DFT results

[DFT-r2SCAN] intermetallic IrCu₆Ga in Fm-3m: formation enthalpy = -0.01 eV atom⁻¹
[DFT-PBE] GeSiO₄ in C2: formation enthalpy = -2.13 eV atom⁻¹